At the r2SCAN+DMFT at 600 K with no U on the anions, paramagnetic, from the conductivity under 0.5 eV level, N3ScTi2 (Immm) (double counting: following, bands: r2scan, kelvin: 600, wavelength: 633) shows a plasma energy of the conductivity under 0.5 eV by DMFT of 6.06 eV.